BaSr₂Mg₂In₂ (space group R3̄m, rhombohedral) was studied in r2SCAN, where its width of the hyperbolic region equals 0.00 eV and its average imaginary part of the interband relative permittivity (800–2500 nm) equals 22.

Within r2SCAN, Ca2IrGa2 (space group C2/m) is found to have a width of the hyperbolic region of 0.00 eV and an average imaginary part of the interband relative permittivity (800–2500 nm) of 30.

Within r2SCAN, Mg₃Ni₂Ir₃B (space group P6̄2m, hexagonal) is found to have a width of the hyperbolic region of 0.00 eV and an average imaginary part of the interband relative permittivity (800–2500 nm) of 39.

Within r2SCAN, Mg3Au2Ga (space group P4/mmm) is found to have a width of the hyperbolic region of 0.00 eV and an average imaginary part of the interband relative permittivity (800–2500 nm) of 47.

Within r2SCAN, CuAuAl (space group C2/m) is found to have a width of the hyperbolic region of 0.00 eV and an average imaginary part of the interband relative permittivity (800–2500 nm) of 39.

Ba₂CaPd₄Ge₃ (space group P4̄m2, tetragonal) was studied in r2SCAN, where its width of the hyperbolic region equals 0.00 eV and its average imaginary part of the interband relative permittivity (800–2500 nm) equals 32.

Within r2SCAN, VRu₂Pt (space group P4/mmm, tetragonal) is found to have a width of the hyperbolic region of 0.00 eV and an average imaginary part of the interband relative permittivity (800–2500 nm) of 66.

CaCu2ZnGa (space group Imm2) was studied in r2SCAN, where its width of the hyperbolic region equals 0.00 eV and its average imaginary part of the interband relative permittivity (800–2500 nm) equals 40.